Simulation summary

TiCuAgZn (F-43m) | r2SCAN | distance to the convex hull 122 meV/atom | cohesive energy per atom 3.27 eV per atom | D(E$_{F}$) 0.44 per eV per atom | Sommerfeld constant without mass enhancement 4.12 mJ/(mol K²) | mass per unit volume 8.08 g/cm^3
LiBa2Fe2N3 (C2/c) | r2SCAN | constant-volume heat capacity at 50 K 42.4 J/(mol K) | constant-volume heat capacity at 100 K 87.2 J/(mol K) | constant-volume heat capacity at 200 K 139.2 J/(mol K) | constant-volume heat capacity at 298 K 164.8 J/(mol K) | constant-volume heat capacity at 600 K 188.8 J/(mol K) | constant-volume heat capacity at 1000 K 196.0 J/(mol K)
tetragonal ScZrPd$_{14}$ (P4/mmm, tetragonal) | r2SCAN | distance to the convex hull 29 meV/atom | cohesive energy per atom 4.64 eV per atom | D(E$_{F}$) 0.85 per eV per atom | Sommerfeld constant without mass enhancement 32.2 mJ/(mol K²) | mass per unit volume 10.94 g/cm^3
tetragonal Na$_{3}$OsH$_{7}$ (P4$_{2}$/mnm, tetragonal) | r2SCAN | vibrational entropy S$_{vib}$ at T = 50 K 21 J/(mol K) | vibrational entropy S$_{vib}$ at T = 100 K 62 J/(mol K) | vibrational entropy S$_{vib}$ at T = 200 K 128 J/(mol K) | vibrational entropy S$_{vib}$ at T = 298 K 179 J/(mol K) | vibrational entropy S$_{vib}$ at T = 600 K 300 J/(mol K) | vibrational entropy S$_{vib}$ at T = 1000 K 414 J/(mol K)
monoclinic Ag$_{4}$OF$_{2}$ (C2/m, monoclinic) | r2SCAN | distance to the convex hull 52 meV/atom | cohesive energy per atom 2.99 eV per atom | D(E$_{F}$) 0.05 per eV per atom | Sommerfeld constant without mass enhancement 0.84 mJ/(mol K²) | mass per unit volume 8.06 g/cm^3
orthorhombic HfTiNbGa (Cmm2, orthorhombic) | PBEsol+DMFT | linear specific heat coefficient γ 10.796 mJ/(mol K²)
tetragonal HfSiSe (P4/nmm, tetragonal) | r2SCAN | distance to the convex hull 0.0 meV/atom | cohesive energy per atom 5.62 eV per atom | D(E$_{F}$) 0.17 per eV per atom | Sommerfeld constant without mass enhancement 1.17 mJ/(mol K²) | mass per unit volume 8.20 g/cm^3 | DFT+SOC formation energy -1.096 eV per atom; vs experiment: density 8.65 g/cm³ (tetragonal, X-ray density)
tetragonal BaNiCuAs$_{2}$ (I-4m2, tetragonal) | r2SCAN | distance to the convex hull 21 meV/atom | cohesive energy per atom 3.93 eV per atom | D(E$_{F}$) 0.57 per eV per atom | Sommerfeld constant without mass enhancement 6.70 mJ/(mol K²) | mass per unit volume 6.65 g/cm^3
tetragonal YNiSiC (P4/nmm, tetragonal) | r2SCAN | distance to the convex hull 63 meV/atom | cohesive energy per atom 5.90 eV per atom | D(E$_{F}$) 0.36 per eV per atom | Sommerfeld constant without mass enhancement 3.36 mJ/(mol K²) | mass per unit volume 5.42 g/cm^3
monoclinic Mn$_{2}$Pt$_{4}$Cu$_{3}$ (C2/m, monoclinic) | r2SCAN | distance to the convex hull 33 meV/atom | cohesive energy per atom 4.95 eV per atom | D(E$_{F}$) 0.34 per eV per atom | Sommerfeld constant without mass enhancement 7.29 mJ/(mol K²) | mass per unit volume 14.39 g/cm^3 | DFT+SOC formation energy -0.395 eV per atom
orthorhombic Mg$_{6}$Rh$_{5}$Bi (Immm, orthorhombic) | r2SCAN | distance to the convex hull 42 meV/atom | cohesive energy per atom 3.73 eV per atom | D(E$_{F}$) 0.30 per eV per atom | Sommerfeld constant without mass enhancement 8.5 mJ/(mol K²) | mass per unit volume 7.51 g/cm^3 | DFT+SOC formation energy -0.405 eV per atom
orthorhombic LaNiHf$_{2}$N$_{4}$ (Cmcm, orthorhombic) | r2SCAN | distance to the convex hull 28 meV/atom | cohesive energy per atom 6.58 eV per atom | D(E$_{F}$) 0.23 per eV per atom | Sommerfeld constant without mass enhancement 4.40 mJ/(mol K²) | mass per unit volume 10.13 g/cm^3 | DFT+SOC formation energy -1.520 eV per atom
monoclinic Sr$_{5}$In$_{4}$ (C2/m, monoclinic) | r2SCAN | distance to the convex hull 35 meV/atom | cohesive energy per atom 2.55 eV per atom | D(E$_{F}$) 0.72 per eV per atom | Sommerfeld constant without mass enhancement 15.21 mJ/(mol K²) | mass per unit volume 4.41 g/cm^3
(010)-oriented orthorhombic MnCo$_{2}$ surface (Cmcm, orthorhombic), 12.7 Å thick | PBEsol+DMFT | linear specific heat coefficient γ 26.145 mJ/(mol K²)
triclinic Hf$_{8}$Ni$_{21}$ (P-1, triclinic) | r2SCAN | distance to the convex hull 45 meV/atom | cohesive energy per atom 5.58 eV per atom | D(E$_{F}$) 0.64 per eV per atom | Sommerfeld constant without mass enhancement 43.5 mJ/(mol K²) | mass per unit volume 11.71 g/cm^3 | DFT+SOC formation energy -0.461 eV per atom
VRh2 (Pnma) | r2SCAN | distance to the convex hull 8 meV/atom | cohesive energy per atom 5.61 eV per atom | D(E$_{F}$) 0.80 per eV per atom | Sommerfeld constant without mass enhancement 5.61 mJ/(mol K²) | mass per unit volume 10.44 g/cm^3